Calculated properties

Calculations on ZrAl3-type TlPd₃ in No. 139 with DFT-PBEsol yield a conventional cell volume of 257.7 Å³ and a number of formula units Z of 4. Calculations on Zn₃HgTe₂S₂ in No. 8 with WC yield a conventional cell volume of 392.6 Å³, a number of formula units Z of 2 and a volume per atom of 24.54 Å³.